hexagonal BaPb (No. 194)
functional: MACE-MPA-0 (machine-learned potential)
unit cell volume: 185.9 Å³
number of formula units Z: 2

rhombohedral PbB₂ZrO₆ (No. 148)
functional: DFT (LDA)
unit-cell volume (hexagonal axes): 355.7 Å³
number of formula units Z: 3

orthorhombic InAlPAs (No. 25)
functional: SevenNet-l3i5 (machine-learned potential)
unit cell volume (4 atoms): 99.72 Å³
volume per atom: 24.93 Å³

orthorhombic CsNaCr₂S₄ (No. 74)
functional: DFT (PBE)
conventional cell volume (32 atoms): 670.4 Å³
volume per atom: 20.95 Å³

rhombohedral SrMg₂Cu₂Sn₂ (No. 166)
functional: DFT (r2SCAN)
conventional cell volume (hexagonal axes): 473.1 Å³
number of formula units Z: 3

tetragonal ordered Cs₀.₅Rb₀.₅H (No. 123)
functional: PET-OMAD-S (machine-learned potential)
unit cell volume (4 atoms): 114.2 Å³

Cs2CuAgCrTe4 (Cm)
functional: SevenNet-0 (machine-learned potential)
volume of the conventional unit cell (Z = 2): 587.0 Å³

ZrZn5Ga (P4/mmm)
functional: SevenNet-0 (machine-learned potential)
remark: doubtful: it relaxed to a cell whose proportions differ from the given one's by over 8%
volume of the unit cell (7 atoms): 124.0 Å³
volume per atom: 17.71 Å³

orthorhombic PbO (No. 63)
functional: r2SCAN+rVV10
unit cell volume: 152.9 Å³
number of atoms in the cell: 8
volume per atom: 19.11 Å³

tetragonal Na₂HgTe₂ (No. 122)
functional: r2SCAN+rVV10
conventional cell volume: 606.4 Å³
number of formula units Z: 4

monoclinic Ba₂IrRh₃Ga₁₀ (No. 8)
functional: DFT (r2SCAN)
cell volume: 641.4 Å³
number of formula units Z: 2
volume per atom: 20.04 Å³

monoclinic LaTaO₄ (No. 12)
functional: PET-OMat-S+D3(BJ) (machine-learned potential)
volume of the unit cell: 402.0 Å³
number of formula units Z: 4

triclinic Al₂Ga₂PAs₂Sb (No. 1)
functional: DFT (r2SCAN)
unit cell volume: 189.0 Å³
number of atoms in the cell: 8

LaMgNi2Ge2 (P-3m1)
functional: DFT (r2SCAN)
cell volume V (Z = 1): 106.0 Å³

TiPt3Ag2 (P2/m)
functional: DFT (r2SCAN)
unit cell volume (Z = 1): 94.49 Å³

tetragonal AgCuZnSiTe₄ (No. 82)
functional: HSE06+D3
unit cell volume (16 atoms): 431.5 Å³

rhombohedral CaSnO₃ (No. 161)
functional: DFT (r2SCAN)
unit-cell volume (hexagonal axes): 379.2 Å³
number of atoms in the cell: 30

monoclinic Sn₂Ge₃Se₂Te₃ (No. 8)
functional: DFT (PBEsol)
unit cell volume: 532.5 Å³
number of formula units Z: 2

hexagonal TaSn₂ (No. 181)
functional: DFT (PBEsol)
unit cell volume: 181.3 Å³
number of atoms in the cell: 9

monoclinic CoNi₂Fe₃ (No. 12)
functional: DFT (r2SCAN)
remark: doubtful: it relaxed to a cell whose proportions differ from the given one's by over 8%
conventional cell volume (Z = 2): 136.2 Å³
volume per atom: 11.35 Å³

monoclinic Sr₂ZnCd₃Ge₂Si₂ (No. 5)
functional: DFT (r2SCAN)
unit cell volume: 446.0 Å³
number of atoms in the cell: 20
volume per atom: 22.30 Å³

triclinic Zr₂CrWTa₄C₈ (No. 2)
functional: DFT (PBEsol)
cell volume: 175.9 Å³
number of formula units Z: 1

β-NaS
functional: optB88-vdW
cell volume V: 178.5 Å³
number of atoms in the cell: 8

monoclinic Sn₂Bi₂S₅ (No. 8)
functional: DFT (PBEsol)
conventional cell volume (Z = 2): 466.2 Å³

InCl (P4/nmm)
functional: r2SCAN+rVV10
cell volume V: 113.6 Å³
number of atoms in the cell: 4
volume per atom: 28.41 Å³

Ti7Mn2 (C2/m)
functional: r2SCAN+rVV10
cell volume V (Z = 2): 274.9 Å³

triclinic C₁₁H₁₀AgF₃N₆O₃S (No. 2)
functional: r2SCAN+rVV10
volume of the conventional unit cell: 711.2 Å³
number of formula units Z: 2

orthorhombic Y₄Ni₃Zn (No. 25)
functional: DFT (r2SCAN)
unit-cell volume: 166.6 Å³
number of formula units Z: 1

rhombohedral NaLaO₂ (No. 166)
functional: DFT (PBE)
unit-cell volume (hexagonal axes, Z = 3): 200.0 Å³

cubic Nb₃Al₂C (No. 213)
functional: MACE-MPA-0 (machine-learned potential)
cell volume V: 362.2 Å³
number of formula units Z: 4

trigonal Ga₂CS (No. 156)
functional: PET-OMAD-S (machine-learned potential)
unit cell volume: 63.24 Å³
number of formula units Z: 1

hexagonal ScCuSb (No. 187)
functional: DFT (r2SCAN)
volume of the conventional unit cell: 356.4 Å³
number of formula units Z: 6